Cs1 Hg2 In1 Se4 (space group I222, orthorhombic) by hybrid DFT (HSE06) => unit cell volume 575.8 Å³, number of formula units Z 2
Mo1 Pt1 Ru1 W1 (space group Pmmm, orthorhombic) by HISS => volume of the conventional unit cell 58.18 Å³, number of formula units Z 1, volume per atom 14.54 Å³
Cu1 Mg1 O2 (space group Cm, monoclinic) by DFT (PBE) => unit cell volume (16 atoms) 192.9 Å³
Ba8Pt3Bi3 (space group R3) by r2SCAN+rVV10 => unit cell volume (hexagonal axes, Z = 3) 1553 Å³, volume per atom 36.97 Å³
C4 Ge2 Si5 Sn1 (space group P3m1, trigonal) by DFT (PBEsol) => volume of the conventional unit cell 170.8 Å³, number of formula units Z 1
Hf3 Pd4 Sn4 V1 (space group P-43m, cubic) by DFT (r2SCAN) => conventional cell volume 248.8 Å³, number of formula units Z 1
Al6 Ir1 Mo4 Rh1 (space group P-3m1, trigonal) by PET-OMAD-S (machine-learned potential) => unit-cell volume 172.0 Å³, number of atoms in the cell 12
Sn2S3Se (space group C2/m) by PET-MAD-S 1.6+D3(BJ) (machine-learned potential) => volume of the conventional unit cell 571.3 Å³, number of formula units Z 4, volume per atom 23.81 Å³
La1 Ru3 Ta2 (space group P4/mmm, tetragonal) by DFT (PBEsol) => unit cell volume 104.9 Å³, number of atoms in the cell 6, volume per atom 17.48 Å³
Mo2S3Se (space group P3m1) by DFT (LDA) => unit cell volume 105.9 Å³, number of formula units Z 1
EuSrHfZrO6 (space group F-43m) by DFT (r2SCAN) => conventional cell volume (40 atoms) 561.2 Å³
Si4 Ti3 W1 (space group Pmmm, orthorhombic) by DFT (r2SCAN) => volume of the conventional unit cell 115.4 Å³, number of atoms in the cell 8
Br3 Cs1 Hg1 (space group P3₁21, trigonal) by r2SCAN+rVV10 => unit cell volume (Z = 3) 539.1 Å³
gamma-copper monobromide (space group F-43m, cubic) by r2SCAN, at 300 K with vibrations => unit cell volume 183.4 Å³, number of formula units Z 4
Np2Ni2In (space group P4/mbm) by DFT (PBEsol) (remark: not the ground state) => volume of the unit cell 183.8 Å³, number of formula units Z 2, volume per atom 18.38 Å³
In6 S2 Se2 Te5 (space group C2/m, monoclinic) by r2SCAN+D3(BJ) => volume of the conventional unit cell 856.5 Å³, number of atoms in the cell 30